compound; symmetry; functional; remark; result
MnGeSb2; I-42d, #122; HSE06+D3; -; unit-cell volume (16 atoms) 460.5 Å³
vanadium; Im-3m, #229; MACE-MPA-0 (machine-learned potential); -; "unit-cell volume 26.45 Å³; number of atoms in the cell 2"
Ti2BiSb3; Fmm2; r²SCAN; -; unit-cell volume (24 atoms) 536.4 Å³
silver lutetium sulfide (AgLuS2); R-3m, #166; r²SCAN; -; "unit-cell volume (hexagonal axes) 248.3 Å³; number of formula units Z 3; volume per atom 20.69 Å³"
Ba7W16O48Te; P1, #1; r²SCAN+U; -; "unit-cell volume (72 atoms) 1109 Å³; volume per atom 15.40 Å³"
CaMg3As2N6; P1, #1; PET-OMat-S (machine-learned potential); -; "unit-cell volume 157.7 Å³; number of formula units Z 1"
barium aluminum telluride (BaAl2Te4); I422, #97; rev-vdW-DF2; -; "unit-cell volume 499.6 Å³; number of atoms in the cell 14"
Zr2HgN; P63/mmc; r²SCAN; -; unit-cell volume (Z = 2) 138.3 Å³
cubic inverse perovskite Ca3GeO; -; SevenNet-l3i5+D3(BJ) (machine-learned potential); -; "unit-cell volume 103.0 Å³; number of atoms in the cell 5; volume per atom 20.60 Å³"
manganese gallium aluminum selenide (MnGaAlSe4); I-4, #82; r²SCAN+rVV10; -; "unit-cell volume (Z = 2) 344.8 Å³; volume per atom 24.63 Å³"
Hf6C5O; C2/m, #12; r²SCAN; -; "unit-cell volume (24 atoms) 297.4 Å³; volume per atom 12.39 Å³"
TaNbAs2P2; P-1; PET-MAD-S 1.6 (machine-learned potential); -; "unit-cell volume 205.6 Å³; number of formula units Z 2"
Ru2VSi; Fm-3m; PET-OMATPES (a learned potential that was trained on r²SCAN), at its own relaxed structure and not DFT's; -; "unit-cell volume 205.9 Å³; number of atoms in the cell 16"
3R-zirconium dichloride; -; r²SCAN+D4; -; "unit-cell volume (hexagonal axes, Z = 3) 196.7 Å³; volume per atom 21.86 Å³"
zirconium gallium phosphide (Zr6Ga2P); P-62m, #189; HISS; -; unit-cell volume (Z = 1) 178.5 Å³
magnesium metastannate; C2/m, #12; PBEsol; -; "unit-cell volume 246.4 Å³; number of atoms in the cell 20"
Ag2GeSTe2; Cmc21, #36; PBEsol; -; "unit-cell volume 647.3 Å³; number of formula units Z 4; volume per atom 26.97 Å³"
ordered SnS1.5Se0.5; R-3m, #166; PBE; -; "unit-cell volume (hexagonal axes) 910.1 Å³; number of atoms in the cell 36"
Ti6CoAu intermetallic; I4/mmm, #139; SevenNet-l3i5 (machine-learned potential); doubtful: it relaxed to a cell whose proportions differ from the given one's by over 8%; unit-cell volume (Z = 2) 258.1 Å³
potassium silver indium chloride (K2AgInCl6); Fm-3m, #225; LDA; -; unit-cell volume (Z = 4) 1028 Å³
copper zinc sulfide (Cu2Zn3S4); Cm, #8; r²SCAN+rVV10; -; "unit-cell volume 333.7 Å³; number of formula units Z 2"
Sn4TiS4Se6; P3m1, #156; r²SCAN+D3(BJ); -; "unit-cell volume 362.9 Å³; number of formula units Z 1"
PbHgSeTe; R3m, #160; PBEsol; -; "unit-cell volume (hexagonal axes, Z = 3) 445.4 Å³; volume per atom 37.11 Å³"
LaNi4Ge; Cmmm; PBEsol; -; unit-cell volume (12 atoms) 171.0 Å³
CaGeN2; R-3m, #166; HSE06; -; "unit-cell volume (hexagonal axes, Z = 3) 133.3 Å³; volume per atom 11.11 Å³"
Ba3CaZn4Sn4 intermetallic; C2/m, #12; SevenNet-l3i5 (machine-learned potential); -; "unit-cell volume 735.0 Å³; number of atoms in the cell 24"
CuGa3P2Se2; P-4m2, #115; HSE06; -; "unit-cell volume 169.9 Å³; number of atoms in the cell 8"
yttrium chromium sulfide (YCrS3); Pnma, #62; r²SCAN+rVV10; -; unit-cell volume (Z = 4) 376.4 Å³
sodium silver zirconium telluride (NaAg3ZrTe4); P-43m, #215; r²SCAN; -; unit-cell volume (9 atoms) 294.8 Å³
TiN2S6; Fdd2; PBE; -; unit-cell volume (Z = 8) 2283 Å³
Nb4Ag; Fmmm; MACE-MPA-0 (machine-learned potential); -; unit-cell volume (20 atoms) 362.3 Å³
cadmium mercury telluride (Cd5Hg2Te7); R3m, #160; r²SCAN; -; unit-cell volume (hexagonal axes, Z = 3) 1485 Å³